{"formula": "cesium scandium manganese iodide CsScMnI6", "sg": "P312", "case": "under biaxial strain of +3% in the (0001) plane", "xc": "B1WC", "largest atomic spin magnetic moment [Bohr magnetons]": 4.473}
{"formula": "calcium indium vanadium fluoride CaInVF6", "sg": "P312", "case": "uniaxial [0001] strain of -0.75%", "xc": "WC", "largest atomic spin magnetic moment [Bohr magnetons]": 1.808}
{"formula": "tantalum titanium oxide TaTi2O6", "sg": "P-31m", "case": "(11-20) slab, film 9.9 angstroms in thickness", "xc": "HSE06", "largest atomic spin magnetic moment [Bohr magnetons]": 0.693}
{"formula": "lithium cerium copper phosphide LiCeCu2P2", "sg": "P-3m1", "case": "(11-20) slab, film 4.0 angstroms in thickness", "xc": "r2SCAN", "largest atomic spin magnetic moment [Bohr magnetons]": 0.947}
{"formula": "ordered Cs0.25Rb0.75GdSe2", "sg": "R-3m", "xc": "PBEsol+SOC", "largest atomic spin magnetic moment [Bohr magnetons]": 6.732, "magnitude of the largest atomic orbital magnetic moment [Bohr magnetons]": 0.046}
{"formula": "Co2TeO3Cl2", "sg": "P21/m", "xc": "rVV10", "remark": "doubtful: it relaxed to a cell whose proportions differ from the given one's by over 8%", "largest atomic spin magnetic moment [Bohr magnetons]": 2.488}
{"formula": "C12H10CuN12", "sg": "P-1", "case": "under biaxial strain of +1.5% in the (001) plane", "xc": "r²SCAN+D4", "largest atomic spin magnetic moment [Bohr magnetons]": 0.679}
{"formula": "ordered MgMnS1.5Se0.5", "sg": "C2/m", "xc": "revPBE0", "largest atomic spin magnetic moment [Bohr magnetons]": 4.443}
{"formula": "cesium vanadium sulfide CsVS3", "sg": "P-1", "xc": "r2SCAN", "largest atomic spin magnetic moment [Bohr magnetons]": 0.985}
{"formula": "calcium vanadium oxide Ca5VO6", "sg": "C2/m", "case": "uniaxial [010] strain of +1%", "xc": "r²SCANh", "remark": "not the ground state", "largest atomic spin magnetic moment [Bohr magnetons]": 2.452, "ΔE vs. the undeformed cell [meV per atom]": 0.816, "σ (uniaxial, tension positive) [GPa]": 2.010}
{"formula": "MnPtSe4", "sg": "C2/m", "xc": "PBEsol+SOC", "largest atomic spin magnetic moment [Bohr magnetons]": 3.055, "magnitude of the largest atomic orbital magnetic moment [Bohr magnetons]": 0.028}
{"formula": "MgV2Br6", "sg": "C2/m", "xc": "r²SCAN+D3(BJ)", "remark": "not the ground state", "largest atomic spin magnetic moment [Bohr magnetons]": 2.707}
{"formula": "cesium potassium manganese sulfide CsK2MnS4", "sg": "I-42m", "xc": "r2SCAN", "largest atomic spin magnetic moment [Bohr magnetons]": 2.023}
{"formula": "sinoite (disilicon dinitride oxide)", "case": "Nb(Si), 1 in every 16 substituted", "xc": "WC", "remark": "doubtful: differences from other cells or methods may come from unequal k-meshes, smearings or other settings", "largest atomic spin magnetic moment [Bohr magnetons]": 0.673}
{"formula": "osmium tetrachloride (OsCl4)", "sg": "Cmmm", "xc": "r²SCAN+D3(BJ)", "largest atomic spin magnetic moment [Bohr magnetons]": 1.195}